Computed values

When monoclinic Ga$_{9}$Ni$_{3}$Ca$_{2}$ in C2/c is calculated with DFT-r2SCAN, the mean Bader charge (Ca) is 1.29 e, the mean Bader charge (Ni) is -0.56 e and the mean Bader charge (Ga) is -0.10 e.

When Cu2MoTe4 in I-42m is calculated with DFT-HSE06, the electronic permittivity is 10.8, the refractive index is 3.29, the birefringence is 0.209, the reflectance below the gap is 0.285 and the electronic polarisability is 35.3 Å³ per formula unit.

We ran r2SCAN+U shifted to the HSE06 gap on monoclinic AgMo$_{3}$O$_{14}$P$_{2}$ in P2$_{1}$/m and found that its refractive index at 589 nm (along b) is 2.20, its refractive index at 589 nm (at 42° from a) is 2.20 and its refractive index at 589 nm (at 21° from c) is 2.59.

We ran DFT-r2SCAN on monoclinic RhLaGe in P2$_{1}$/c and found that its states at the Fermi level per eV per atom of its element (La 5d) is 0.33, its states at the Fermi level per eV per atom of its element (La 4f) is 0.044, its states at the Fermi level per eV per atom of its element (Rh 4d) is 0.18, its states at the Fermi level per eV per atom of its element (Ge 4s) is 0.018 and its states at the Fermi level per eV per atom of its element (Ge 4p) is 0.16.

When Ca2NiZn3Ge4 in P-4m2 is calculated with DFT-r2SCAN, the interband ε2 (3 eV) is 13 and the interband ε2 (5 eV) is 8.7.

We ran r2SCAN with HSE06 band edges on H$_{\mathrm{i}}$ in cubic Dy$_{2}$O$_{3}$ (dysprosium sesquioxide) in Ia$\bar{3}$ (remark: 4f levels left out) and found that its transition level above valence band (+1/-1) is 3.32 eV and its transition level below conduction band (+1/-1) is 2.16 eV.

We ran PBEsol+DMFT at 600 K on monoclinic Ti$_{4}$CrLi$_{3}$N$_{8}$ in C2/m (double counting: following, bands: pbesol, kelvin: 600) and found that its magnetic ions' share of the states at the poorer edge of the gap by DMFT, taken as 0 if there is no gap or a wide band sets it is 0.00 %.

We ran DFT-r2SCAN on rhombohedral Sc$_{3}$MgCa$_{3}$Se$_{8}$ in R$\bar{3}$m and found that its field gradient's asymmetry (Sc) is 0.01, its quadrupole coupling size (Sc) is 6.11 MHz and its highest NQR line (Sc) is 1.31 MHz.

When monoclinic HgAg$_{2}$SiSeS$_{3}$ in Cm is calculated with DFT-r2SCAN, the powder d is 37.8 pm/V, the largest d with pump and harmonic polarised alike is 83.1 pm/V and the Miller ratio is 0.154 pm/V.

We ran DFT-r2SCAN on Ca2Pd5InGe2 in P4/mbm and found that its absorption of a small sphere in water (400 to 700 nm) is 25 μm²/μm³ and its absorption of a small sphere in water (700 to 1350 nm) is 6.2 μm²/μm³.

When orthorhombic RhCoY in Imma is calculated with DFT-r2SCAN, the site moments (Y) is -0.15 μB, the site moments (Co) is 1.87 μB and the site moments (Rh) is 0.36 μB.

We ran DFT-HSE06 on F$_{\mathrm{i}}$ in melt-quenched amorphous TiO$_{2}$ (remark: this method failed its lab check; a learned potential made the glass; the carrier often lies away from the defect) and found that its standard deviation over sites of the transition level above valence band (0/-1) is 0.29 eV.